Simulation summary

Compound; Symmetry; Functional; Result
Hf₂Se₃S; P3̄m1; r2SCAN+rVV10; "hole mass (in the ab plane) 0.61 m_e; hole mass (along c) 0.39 m_e"
Al₆Si₅; R3̄c; hybrid DFT (HSE06); volume 19.2 Å³/atom